Within DFT (PBEsol), Ca2BaSb2 (P-3m1) is found to have a static permittivity of 14.5. WC-type zirconium monotelluride was studied in DFT (PBEsol), where its density of states within about 0.2 eV of the Fermi level equals 0.142 states/eV per atom, its shear modulus (Hill average) equals 62.80 GPa, its Young's modulus (Hill average) equals 157.2 GPa, its elastic constant C11 equals 144.4 GPa, its elastic constant C12 equals 63.03 GPa and its elastic constant C13 equals 89.39 GPa.